Simulation summary

Q: What does PBEsol give for In$_{5}$GaN$_{5}$As [P3m1]?
A: The lowest q = 0 optical phonon frequency ν$_{opt}$ (minus sign if imaginary) is 24.14 cm-1.